First-principles data

[r2SCAN, harmonic, at constant volume] beta-germanium nitride (Ge3N4) (P63/m, no. 176): isochoric heat capacity at 298 K from r2SCAN harmonic lattice dynamics = 114.1 J/(mol K)
[r2SCAN] BaY5Ag6 (Cmmm): energy above the hull (EAH) = 61 meV per atom, E_coh per atom = 3.57 eV atom⁻¹, Fermi-level density of states = 0.64 per eV per atom, band-structure Sommerfeld coefficient γ_band = 18.1 mJ/(mol K²), density = 6.75 g/cm3